Simulation summary

| crystal | symmetry | system | method | remark | result |
|---|---|---|---|---|---|
| Cu2TiSe3 | C2/m | Cu self-interstitial (Cu(i)), at the chemical potential limit most favorable to the defect | r²SCAN with HSE06 band edges | - | formation energy with Fermi level at valence band top (charge +1) -0.08 eV; formation energy with Fermi level at valence band top (charge 0) 0.66 eV |
| M-LiTa3O8 | - | Ta-on-Li antisite defect (Ta(Li)), at the chemical potential limit most favorable to the defect | r²SCAN with HSE06 band edges | further charges may be stable | formation energy with Fermi level at valence band top (charge +4) -15.24 eV; formation energy with Fermi level at valence band top (charge +3) -11.14 eV; formation energy with Fermi level at valence band top (charge +2) -6.95 eV |
| Be2SnGeAs4 | I-4 | Al replacing Be (Al(Be)), 2c position, (x, y, z) = (0, 0.5, 0.25), growth chemical potentials minimizing the defect's E_form | r²SCAN with HSE06 band edges | - | formation energy with Fermi level at valence band top (charge +1) -0.23 eV; formation energy with Fermi level at valence band top (charge 0) 1.05 eV |
| RhAs2 | P21/c | N replacing As (N(As)), Wyckoff 4e, fractional coordinates (0.16, 0.13, 0.82), defect formation energy minimized over allowed chemical potentials | r²SCAN with HSE06 band edges | - | formation energy with Fermi level at valence band top (charge +2) 3.67 eV; formation energy with Fermi level at valence band top (charge 0) 3.31 eV |
| wurtzite-stannite Cu2ZnSiS4 | - | Si-on-Zn antisite defect (Si(Zn)), at the chemical potential limit most favorable to the defect | r²SCAN with HSE06 band edges | - | formation energy with Fermi level at valence band top (charge +2) 0.17 eV; formation energy with Fermi level at valence band top (charge +1) 1.08 eV; formation energy with Fermi level at valence band top (charge 0) 2.18 eV; formation energy with Fermi level at valence band top (charge -1) 4.46 eV; formation energy with Fermi level at valence band top (charge -2) 6.76 eV |
| Cs3Al2Sb3 | P21/m | interstitial Sb, in the growth that favours it most | r²SCAN+rVV10 with HSE06 band edges | - | formation energy with Fermi level at valence band top (charge +3) 1.57 eV; formation energy with Fermi level at valence band top (charge +2) 1.38 eV; formation energy with Fermi level at valence band top (charge +1) 1.11 eV; formation energy with Fermi level at valence band top (charge 0) 1.75 eV; formation energy with Fermi level at valence band top (charge -1) 2.57 eV; formation energy with Fermi level at valence band top (charge -2) 4.18 eV |
| ErBi2O4Cl | P4/mmm | Zr replacing Er (Zr(Er)), at the chemical potential limit most favorable to the defect | r²SCAN with HSE06 band edges | - | formation energy with Fermi level at valence band top (charge +1) -2.08 eV; formation energy with Fermi level at valence band top (charge 0) 0.36 eV |
| 4H-AlN | P63mc | O on N's site, site 2b at 1/3 2/3 0.06, in the growth that favours it most | r²SCAN with HSE06 band edges | - | formation energy with Fermi level at valence band top (charge +1) -2.94 eV |
| W2SeS3 | Pm | Eu on W's site, site 1a at 0 0 0, in the growth that favours it most | r²SCAN+rVV10 with HSE06 band edges | - | formation energy with Fermi level at valence band top (charge +1) 5.42 eV; formation energy with Fermi level at valence band top (charge 0) 4.98 eV; formation energy with Fermi level at valence band top (charge -1) 5.15 eV; formation energy with Fermi level at valence band top (charge -2) 5.84 eV; formation energy with Fermi level at valence band top (charge -3) 7.37 eV |
| Au3NbTe4 | P-43m | Ba replacing Au (Ba(Au)), at the chemical potential limit most favorable to the defect | r²SCAN+rVV10 with HSE06 band edges | further charges may be stable | formation energy with Fermi level at valence band top (charge +1) 1.77 eV; formation energy with Fermi level at valence band top (charge 0) 2.73 eV |
| As2SeS2 | P21/c | Se-on-S antisite defect (Se(S)), Wyckoff 4e, fractional coordinates (0.06, 0.7, 0.6), defect formation energy minimized over allowed chemical potentials | r²SCAN+rVV10 with HSE06 band edges | - | formation energy with Fermi level at valence band top (charge 0) -0.02 eV |
| Hf2ON2 | I4/mmm | vacancy on the Hf sublattice (V(Hf)), at the chemical potential limit most favorable to the defect | r²SCAN with HSE06 band edges | further charges may be stable | formation energy with Fermi level at valence band top (charge -2) 13.28 eV; formation energy with Fermi level at valence band top (charge -3) 14.49 eV; formation energy with Fermi level at valence band top (charge -4) 16.15 eV |
| wurtzite CdS | P63mc | Dy replacing Cd (Dy(Cd)), at the chemical potential limit most favorable to the defect | r²SCAN+rVV10 with HSE06 band edges | further charges may be stable | formation energy with Fermi level at valence band top (charge +1) -0.81 eV; formation energy with Fermi level at valence band top (charge 0) 1.39 eV |
| Na3DyCl6 | P21/c | O on Cl's site, site 4e at 0.25 0.69 0.42, in the growth that favours it most | r²SCAN+rVV10 with HSE06 band edges | - | formation energy with Fermi level at valence band top (charge +2) 1.11 eV; formation energy with Fermi level at valence band top (charge +1) 1.62 eV; formation energy with Fermi level at valence band top (charge 0) 3.12 eV; formation energy with Fermi level at valence band top (charge -1) 5.02 eV |
| CaZrV2O8 | I-4m2 | Ho replacing Ca (Ho(Ca)), at the chemical potential limit most favorable to the defect | r²SCAN with HSE06 band edges | further charges may be stable | formation energy with Fermi level at valence band top (charge +1) -3.02 eV; formation energy with Fermi level at valence band top (charge 0) 0.49 eV |
| AgMgVO4 | Pnma | Ni replacing Mg (Ni(Mg)), in equilibrium with the host's decomposition products | r²SCAN with HSE06 band edges | - | formation energy with Fermi level at valence band top (charge -1) 3.33 eV; formation energy with Fermi level at valence band top (charge -2) 7.22 eV |
| Y3ScO6 | R-3 | interstitial Sc, in the growth that favours it most | r²SCAN with HSE06 band edges | - | formation energy with Fermi level at valence band top (charge +3) -10.36 eV; formation energy with Fermi level at valence band top (charge +2) -6.57 eV; formation energy with Fermi level at valence band top (charge -1) 9.86 eV |
| K8At5Br3 | R-3m | interstitial Li atom (Li(i)), at the chemical potential limit most favorable to the defect | r²SCAN+rVV10 with HSE06 band edges | - | formation energy with Fermi level at valence band top (charge +1) -2.79 eV; formation energy with Fermi level at valence band top (charge 0) 1.06 eV |
| In2SnO5 | Cmcm | N replacing O (N(O)), 4c position, (x, y, z) = (0, 0.75, 0.25), growth chemical potentials minimizing the defect's E_form | r²SCAN with HSE06 band edges | - | formation energy with Fermi level at valence band top (charge +1) 2.14 eV; formation energy with Fermi level at valence band top (charge 0) 3.13 eV; formation energy with Fermi level at valence band top (charge -1) 4.79 eV |
| perovskite SrHfS3 | - | N replacing S (N(S)), 4c position, (x, y, z) = (0.48, 0.25, 0.59), growth chemical potentials minimizing the defect's E_form | r²SCAN with HSE06 band edges | - | formation energy with Fermi level at valence band top (charge +3) 1.10 eV; formation energy with Fermi level at valence band top (charge +2) 1.73 eV; formation energy with Fermi level at valence band top (charge +1) 2.44 eV; formation energy with Fermi level at valence band top (charge -1) 2.76 eV |
| CaBi4O9 | P2/c | vacancy on the O sublattice (V(O)), Wyckoff 2f, x = 0.5, y = 0.43, z = 0.25, chemical potentials from the competing phases the host would decompose into | r²SCAN with HSE06 band edges | further charges may be stable; From another starting structure this defect rearranged the whole cell, so a lower form exists, its energies are upper limits, and its levels may be wrong | formation energy with Fermi level at valence band top (charge +2) -1.57 eV; formation energy with Fermi level at valence band top (charge 0) 0.99 eV; formation energy with Fermi level at valence band top (charge -1) 2.54 eV; formation energy with Fermi level at valence band top (charge -2) 4.48 eV |
| Pb6B10O21 | P-1 | vacancy on the O sublattice (V(O)), 2i site, fractional coordinates 0.35, 0.42, 0.2, growth regime where this defect forms most readily | r²SCAN with HSE06 band edges | further charges may be stable | formation energy with Fermi level at valence band top (charge +2) -2.81 eV; formation energy with Fermi level at valence band top (charge 0) 3.30 eV |
| monoclinic LaTaO4 | - | Ti replacing Ta (Ti(Ta)), at the chemical potential limit most favorable to the defect | r²SCAN with HSE06 band edges | - | formation energy with Fermi level at valence band top (charge -1) 2.83 eV; formation energy with Fermi level at valence band top (charge -2) 7.26 eV |
| Sr3Ga2O6 | I4/mmm | interstitial H atom (H(i)), at the chemical potential limit most favorable to the defect | r²SCAN with HSE06 band edges | - | formation energy with Fermi level at valence band top (charge +1) -0.85 eV; formation energy with Fermi level at valence band top (charge -1) 3.10 eV |
| ordered Mg0.75Zn0.25O | P4/mmm | Cl replacing O (Cl(O)), 1d (0.5, 0.5, 0.5), growth limit minimizing the defect's ΔHf | r²SCAN with HSE06 band edges | - | formation energy with Fermi level at valence band top (charge +1) 0.18 eV; formation energy with Fermi level at valence band top (charge 0) 4.68 eV |
| Ag2SnTeSe2 | Cmc21 | interstitial H, in the growth that favours it most | r²SCAN+rVV10 with HSE06 band edges | - | formation energy with Fermi level at valence band top (charge +1) 0.81 eV; formation energy with Fermi level at valence band top (charge -1) 2.04 eV |
| hexagonal delafossite CuScO2 | - | N replacing O (N(O)), at the chemical potential limit most favorable to the defect | r²SCAN with HSE06 band edges | further charges may be stable | formation energy with Fermi level at valence band top (charge 0) 4.22 eV; formation energy with Fermi level at valence band top (charge -1) 5.02 eV |
| ordered Cd0.5Zn0.5Te | R3m | Te-on-Zn antisite defect (Te(Zn)), at the chemical potential limit most favorable to the defect | r²SCAN+rVV10 with HSE06 band edges | - | formation energy with Fermi level at valence band top (charge +2) 1.20 eV; formation energy with Fermi level at valence band top (charge +1) 1.18 eV; formation energy with Fermi level at valence band top (charge 0) 1.54 eV; formation energy with Fermi level at valence band top (charge -1) 2.69 eV; formation energy with Fermi level at valence band top (charge -2) 3.88 eV |
| stannite Cu2CdSnTe4 | - | interstitial H atom (H(i)), at the chemical potential limit most favorable to the defect | r²SCAN+rVV10 with HSE06 band edges | - | formation energy with Fermi level at valence band top (charge +1) 1.36 eV; formation energy with Fermi level at valence band top (charge -1) 2.51 eV |
| Ba2SrWO6 | C2/m | F on O's site, site 4i at 0.28 0 0.21, in the growth that favours it most | r²SCAN with HSE06 band edges | further charges may be stable | formation energy with Fermi level at valence band top (charge +1) -2.88 eV; formation energy with Fermi level at valence band top (charge 0) 0.88 eV |
| ZnSn2O5 | Cmcm | interstitial Zn, in the growth that favours it most | r²SCAN with HSE06 band edges | further charges may be stable | formation energy with Fermi level at valence band top (charge +2) -4.54 eV; formation energy with Fermi level at valence band top (charge +1) -1.89 eV |
| Sr2ZnP2 | Cmc21 | Zn-on-P antisite defect (Zn(P)), at (0, 0.17, 0.72) on Wyckoff site 4a, growth optimized to form this defect | r²SCAN+rVV10 with HSE06 band edges | further charges may be stable | formation energy with Fermi level at valence band top (charge -3) 6.05 eV |